Calculated properties

Zr2Co2Sn (space group Cmmm) by r²SCAN => shear modulus 60.9 GPa, E 157 GPa, ν 0.29, mass per unit volume 7.87 g/cm³, bulk modulus −V(∂P/∂V) 121 GPa, universal anisotropy index (5G_V/GR + KV/KR − 6) 0.34
hexagonal calcium silicide (Ca2Si) (space group P63/mmc) by HSE06+D3 => magnetic moment 0.00 Bohr magnetons per atom
cubic rubidium potassium rhodium fluoride (Rb2KRhF6) (space group Fm-3m), (110) surface plane, 6.3 Å film by PBEsol => γ_surf 0.29 J/m²
BaZrN2(001)/Si(100) stack by r2SCAN+rVV10 with HSE06 band edges => VBO (BaZrN2 − Si) -0.45 eV, CBO (BaZrN2 − Si) 0.42 eV
GdGaO3 (space group Pnma) by HSE06 => optical dielectric constant 4.17, lowest zone-centre optical mode frequency 89 cm⁻¹, highest zone-centre vibrational frequency including the LO shift 685 cm⁻¹
FrEuSb (space group P4/nmm) by r2SCAN+rVV10 => average QTAIM charge of Fr 0.66 e, average QTAIM charge of Eu 1.22 e, average QTAIM charge of Sb -1.89 e
monoclinic protactinium vanadium oxide (PaVO5) (space group C2/c) by Boltzmann equation in the hybrid HSE06 => κC/(κP + κC) at room temperature (phonon BTE, HSE06) 14.28 %, lattice thermal conductivity anisotropy ratio κ_max/κ_min at room temperature (BTE, HSE06) 3.06, HSE06-BTE phonon thermal conductivity at room temperature, minimised over all directions 1.12 W/mK, mean frequency-normalised phonon linewidth at room temperature from HSE06 Boltzmann transport 4.41 %, average lattice thermal conductivity at room temperature from the Boltzmann transport equation (HSE06) 2.53 W/mK, isotropically averaged κph for 50 nm grains at room temperature at the HSE06 level 1.9 W/mK
cubic ScRhCuGa intermetallic (space group F-43m) by r²SCAN => optical reflectivity R at 450 nm 40 %, optical reflectivity R at 550 nm 39 %, optical reflectivity R at 633 nm 50 %, optical reflectivity R at 650 nm 51 %
TlClO3 (space group R3m), electrons by HSE06 + SOC => 600 K Seebeck coefficient when doped to 1e+18 carriers per cubic centimeter -692 μV/K, 600 K Seebeck coefficient when doped to 1e+19 carriers per cubic centimeter -494 μV/K, 600 K Seebeck coefficient when doped to 1e+20 carriers per cubic centimeter -301 μV/K, 600 K Seebeck coefficient when doped to 1e+21 carriers per cubic centimeter -138 μV/K
orthorhombic hafnium sulfide (HfS3) (space group Cmcm) by HSE06 + SOC => Sa (undoped, 900 K) -415 μV/K, thermopower S (undoped, b direction, 900 K) 485 μV/K, intrinsic Seebeck coefficient along the c axis at 900 K -504 μV/K
triclinic BiMnO(AsO4) (space group P-1), (010) surface plane, terminated by half a plane of O, with half a plane of Bi, half a plane of Bi, half a plane of O and O beneath, from the bulk band edges by r2SCAN+U => VBM depth below vacuum 4.66 eV
rhombohedral BaTiO3(11-20)/ZnCN2(110) junction by r2SCAN+rVV10 => work of separation 0.97 J/m², shortest distance across the interface 1.97 Å
tetragonal Ni6CuAgGa4 intermetallic (space group I4/mmm), +3% biaxial strain in the (100) plane, other dimensions held by PET-MAD-S 1.6 (machine-learned potential) => elastic strain energy 21.67 meV/atom, average in-plane normal stress (+ tensile, − compressive) 8.851 GPa
orthorhombic potassium barium osmium oxide (K2BaOsO5) (space group Immm) by r²SCAN => volume 15.9 Å³ per atom
monoclinic Sb4Te3Se3 (space group Cm) by vdW-DF-cx => magnetic moment 0.00 Bohr magnetons per atom
orthorhombic Eu5Pt4 intermetallic (space group Pnma) by r²SCAN => ΔEf -1.00 eV/atom